{"compound": "Ba2ZnCuAl6", "space_group": "R-3m", "method": "PET-OMat-S (machine-learned potential)", "elastic constant C11 [GPa]": 58.25, "elastic constant C12 [GPa]": 62.73, "elastic constant C13 [GPa]": 28.98, "elastic constant C33 [GPa]": 98.47, "elastic constant C44 [GPa]": 22.42}
{"compound": "barium chromate(VI)", "space_group": "Pnma, orthorhombic", "method": "MS2", "remark": "from a calculation that gave no moduli", "elastic constant C11 [GPa]": 88.2, "elastic constant C12 [GPa]": 44.2, "elastic constant C13 [GPa]": 39.0, "elastic constant C33 [GPa]": 102, "elastic constant C44 [GPa]": -0.9, "elastic constant C66 [GPa]": 15.3}
{"compound": "Lu3O4Br", "space_group": "P4/mmm, tetragonal", "method": "hybrid DFT (HSE06)", "remark": "doubtful: the cell is unstable against strain in DFT", "elastic constant C11 [GPa]": 200.9, "elastic constant C12 [GPa]": 73.69, "elastic constant C13 [GPa]": 15.92, "elastic constant C33 [GPa]": 85.68, "elastic constant C44 [GPa]": -13.54}
{"compound": "lanthanum tin nitride (La3SnN2)", "space_group": "I4/mmm, tetragonal", "method": "MACE-MPA-0 (machine-learned potential)", "elastic constant C11 [GPa]": 88.77, "elastic constant C12 [GPa]": 98.41, "elastic constant C13 [GPa]": 43.38, "elastic constant C33 [GPa]": 121.2, "elastic constant C44 [GPa]": 19.44}
{"compound": "BiSeO", "space_group": "I4/mmm, tetragonal", "method": "MACE-MPA-0 (machine-learned potential)", "elastic constant C11 [GPa]": 118.2, "elastic constant C12 [GPa]": 76.70, "elastic constant C13 [GPa]": 48.30, "elastic constant C33 [GPa]": 127.0, "elastic constant C44 [GPa]": -1.78}
{"compound": "RhNiAl2", "space_group": "Fm-3m", "method": "PET-OMAD-S (machine-learned potential)", "elastic constant C11 [GPa]": 164.8, "elastic constant C12 [GPa]": 181.2, "elastic constant C44 [GPa]": 109.1}